r2SCAN gives Zr (space group Fm-3m) a number of interstitial electrons per formula unit of 0.03.
r2SCAN gives Y5Ni2Pd (space group No. 140) a number of interstitial electrons per formula unit of 0.05.
r2SCAN predicts that Sr3OsN3 (space group No. 176) has a number of interstitial electrons per formula unit of 0.23.
r2SCAN gives LaY2In2 (space group No. 63) a number of interstitial electrons per formula unit of 0.14.
r2SCAN predicts that La6Ag2O (space group P21/c) has a number of interstitial electrons per formula unit of 0.09.
r2SCAN gives CaLa2Mg6 (space group No. 191) a number of interstitial electrons per formula unit of 0.56.